Calculated properties

When Ag4Pt4Bi [I4/mmm] is calculated with r2SCAN meta-GGA, the unit cell volume (18 atoms) is 310.2 Å³ and the volume per atom is 17.23 Å³.
When orthorhombic ZnBeTe2 [Pmc21] is calculated with PBEsol+D3(BJ), the unit cell volume (Z = 2) is 191.1 Å³ and the volume per atom is 23.88 Å³.
We ran r2SCAN meta-GGA on tetragonal Cu3MnCa2Ge4 [P-4m2] and found that its unit cell volume is 176.3 Å³ and its number of formula units Z is 1.
When rhombohedral Sn24MgPb7Te32 [R3m] is calculated with HSEsol, the unit cell volume (hexagonal axes) is 6035 Å³, the number of atoms in the cell is 192 and the volume per atom is 31.43 Å³.
When monoclinic KOH [P21/c] is calculated with r2SCAN meta-GGA, the unit cell volume (12 atoms) is 163.1 Å³.
We ran PET-OMat-S (machine-learned potential) on orthorhombic CuAu3 [Pmmn] and found that its unit cell volume (8 atoms) is 132.3 Å³.
When monoclinic NiPt2Hf3 [P21/m] is calculated with HSE06 hybrid DFT, the unit cell volume (12 atoms) is 214.5 Å³.
When triclinic TiHfMg2P2N2 [P-1] is calculated with MACE-MPA-0 (machine-learned potential), the unit cell volume is 117.9 Å³ and the number of atoms in the cell is 8.
We ran r²SCAN+D3(BJ) on monoclinic SiSSe [Pm] and found that its unit cell volume (Z = 2) is 137.5 Å³.
When monoclinic C9H18O5 [P21] is calculated with r²SCAN+rVV10, the unit cell volume (Z = 2) is 458.2 Å³.
When orthorhombic GaCoSc [Pnma] is calculated with DFT (PBE), the unit cell volume (Z = 4) is 187.0 Å³.
When monoclinic InB2N3 [C2/m] is calculated with rVV10, the unit cell volume (Z = 4) is 269.4 Å³.
When tetragonal WVO5 [I4mm] is calculated with MACE-MPA-0 (machine-learned potential), the unit cell volume (14 atoms) is 244.4 Å³.
When orthorhombic PdPt2Si [Pmc21] is calculated with DFT (PBEsol), the unit cell volume is 119.5 Å³ and the number of formula units Z is 2.
We ran DFT (PBE) on orthorhombic Ga2InSb3 [Imm2] and found that its unit cell volume is 384.8 Å³, its number of formula units Z is 2 and its volume per atom is 32.07 Å³.
When hexagonal BiIn2Cu6Sb [P-6m2] is calculated with PET-OMAD-S (machine-learned potential), the unit cell volume is 175.5 Å³, the number of atoms in the cell is 10 and the volume per atom is 17.55 Å³.
When orthorhombic SrAgNaBr4 [Imma] is calculated with r²SCAN+rVV10, the unit cell volume (28 atoms) is 880.0 Å³ and the volume per atom is 31.43 Å³.
We ran PET-OMAD-S+D3(BJ) (machine-learned potential) on monoclinic Bi2Sb2Se3STe2 [Pm] and found that its unit cell volume is 267.5 Å³ and its number of atoms in the cell is 10.
We ran DFT (PBEsol) on tetragonal AlPdBaSi2 [I-4m2] and found that its unit cell volume (10 atoms) is 195.0 Å³.
We ran HISS on Mn2N [P63/mmc] and found that its unit cell volume is 51.55 Å³, its number of formula units Z is 2 and its volume per atom is 8.592 Å³.
When monoclinic Al2TlMg2 [P2/m] is calculated with HSE06 hybrid DFT, the unit cell volume is 105.2 Å³ and the number of atoms in the cell is 5.
We ran r²SCAN+U on monoclinic Co2Ca3O6 [Cc] and found that its unit cell volume (Z = 4) is 554.8 Å³.
We ran r2SCAN meta-GGA on monoclinic Pt7OsRu8VSc15 [Cm] and found that its unit cell volume is 1060 Å³ and its number of formula units Z is 2.
We ran mBEEF on Na2N3Br [P4/mbm] and found that its unit cell volume (Z = 2) is 208.1 Å³.